- HgZn2SeTe2 (space group Imm2): Stillinger-Weber (force field) unit cell volume 337.7 Å³, number of atoms in the cell 12
- CuSbPCl (space group P3m1): PBE+D3(BJ) volume of the unit cell 81.63 Å³, number of formula units Z 1
- Pb2SSe (space group Cm): r2SCAN conventional cell volume 700.7 Å³, number of formula units Z 6
- LiAg2Sb (space group Fm-3m): LDA conventional cell volume 281.6 Å³, number of formula units Z 4, volume per atom 17.60 Å³
- Ba4TiIr2O12 (space group P63mc): r2SCAN volume of the unit cell (Z = 2) 555.9 Å³
- SrCaAs2 (space group P-62m): r²SCAN+rVV10 volume of the unit cell 339.5 Å³, number of formula units Z 3, volume per atom 28.29 Å³
- SrSnS2 (space group Cm): HSE06 volume of the unit cell (8 atoms) 214.9 Å³
- SnGeC (space group P-3): r2SCAN cell volume V 1601 Å³, number of atoms in the cell 72
- Zn4S3Se (space group Amm2): LDA volume of the conventional unit cell 307.2 Å³, number of formula units Z 2, volume per atom 19.20 Å³
- Ru2AuGa4 (space group I4/mmm): HSE06 unit cell volume (14 atoms) 219.5 Å³
- Rh5Ge3 (space group Pbam): r2SCAN unit cell volume (Z = 2) 226.8 Å³
- BaSrIrO4 (space group Cmcm): PBEsol unit cell volume (28 atoms) 402.3 Å³
- TaNbW2 (space group Immm): r2SCAN unit cell volume (8 atoms) 133.9 Å³
- KTiSn2O6 (space group Amm2): PBE volume of the conventional unit cell 406.8 Å³, number of atoms in the cell 20, volume per atom 20.34 Å³
- Ni2Al (space group P6422): r2SCAN unit cell volume (9 atoms) 102.5 Å³, volume per atom 11.39 Å³
- PbPd3O4 (space group Pm-3n): PBE unit-cell volume (Z = 2) 209.9 Å³
- α-zirconium nitride chloride (space group Pmmn): r2SCAN unit cell volume 123.7 Å³, number of formula units Z 2, volume per atom 20.61 Å³
- Ru2PtGa4 (space group I4/mmm): r2SCAN unit cell volume (Z = 2) 196.1 Å³
- CaCr2Se4 (space group Fd-3m): r²SCAN+rVV10 unit-cell volume 1345 Å³, number of atoms in the cell 56
- Cs2AgAlF6 (space group Fm-3m): rev-vdW-DF2 unit cell volume 671.8 Å³, number of formula units Z 4
- CrOCl (space group Pmmn): r²SCAN+U+rVV10 unit cell volume 94.86 Å³, number of formula units Z 2
- RuZn2Si (space group P63/mmc): r2SCAN cell volume V 116.8 Å³, number of atoms in the cell 8, volume per atom 14.60 Å³
- ScHf4NbSi4 (space group P4/m): r2SCAN conventional cell volume 177.1 Å³, number of atoms in the cell 10
- Sc6In2CN (space group Fm-3m): PET-OMat-S (machine-learned potential) volume of the unit cell 735.1 Å³, number of formula units Z 4
- Ag2Te2S (space group C2/m): r²SCAN+rVV10 unit cell volume (20 atoms) 535.0 Å³, volume per atom 26.75 Å³
- Sc2CuAg (space group P4/mmm): MACE-MPA-0 (machine-learned potential) unit cell volume 75.42 Å³, number of formula units Z 1
- ZrSeS (space group Imma): GFN1-xTB (tight binding) volume of the unit cell (Z = 8) 606.8 Å³, volume per atom 25.28 Å³
- RuGa2 (space group P4/mmm): vdW-DF-cx volume of the unit cell 49.95 Å³, number of formula units Z 1
- MgCdZnTe3 (space group P2): HSE06 unit cell volume 174.4 Å³, number of formula units Z 1
- BaSbO3 (space group Pm-3m): r2SCAN unit cell volume 76.05 Å³, number of atoms in the cell 5
- NiZnTe3O8 (space group C2): PBE+U unit cell volume (52 atoms) 784.2 Å³
- NaZn3V4O12 (space group R-3): r²SCAN+U volume of the conventional unit cell (hexagonal axes, 60 atoms) 585.6 Å³, volume per atom 9.760 Å³